DFT results

| Compound | Space group | Method | Result |
|---|---|---|---|
| SrAgPuCl6 | #163 | r2SCAN+U | field gradient Vzz (Cl) -5.46 ×10²¹ V/m²; field gradient's asymmetry (Cl) 0.90; quadrupole coupling size (Cl) 10.8 MHz; highest NQR line (Cl) 6.07 MHz |
| CeY2PuO8 | Pmmm | r2SCAN+U | field gradient Vzz (Y) 3.04 ×10²¹ V/m²; field gradient's asymmetry (Y) 0.20 |
| YSc2AgN | #123 | r2SCAN | field gradient Vzz (Ag) -5.52 ×10²¹ V/m²; field gradient's asymmetry (Ag) 0.00; field gradient Vzz (N) 0.52 ×10²¹ V/m²; field gradient's asymmetry (N) 0.00; quadrupole coupling size (N) 0.257 MHz; highest NQR line (N) 0.193 MHz |
| NaPtO3 | #148 | r2SCAN | field gradient Vzz (Na) -0.04 ×10²¹ V/m²; field gradient's asymmetry (Na) 0.00; quadrupole coupling size (Na) 0.103 MHz; highest NQR line (Na) 0.051 MHz; field gradient Vzz (O) -10.7 ×10²¹ V/m²; field gradient's asymmetry (O) 0.66 |
| Zr12Zn3Al | #123 | r2SCAN | field gradient Vzz (Al) -0.12 ×10²¹ V/m²; field gradient's asymmetry (Al) 0.00; quadrupole coupling size (Al) 0.426 MHz; highest NQR line (Al) 0.128 MHz |
| C24H38Br2NiO2P2 | P-1 | r2SCAN+rVV10 | field gradient Vzz (O) 16.2 ×10²¹ V/m²; field gradient's asymmetry (O) 0.59; quadrupole coupling size (O) 10.0 MHz; highest NQR line (O) 2.85 MHz; field gradient Vzz (Br) 40.3 ×10²¹ V/m²; field gradient's asymmetry (Br) 0.22 |
| SrSiF | #166 | r2SCAN | field gradient Vzz (F) -0.38 ×10²¹ V/m²; field gradient's asymmetry (F) 0.00 |
| Ba4Pd3In | #25 | r2SCAN | field gradient Vzz (In) 12.1 ×10²¹ V/m²; field gradient's asymmetry (In) 0.16; quadrupole coupling size (In) 226 MHz; highest NQR line (In) 37.6 MHz |